Simulation summary

compound	space group	functional	imaginary part of the interband dielectric function at 0.5 eV	imaginary part of the interband dielectric function at 0.75 eV	imaginary part of the interband dielectric function at 1 eV	imaginary part of the interband dielectric function at 1.25 eV	imaginary part of the interband dielectric function at 1.5 eV	imaginary part of the interband dielectric function at 2 eV
intermetallic CaIn$_{6}$	P4/nbm, tetragonal	DFT-r2SCAN	106	51	37	47	45	35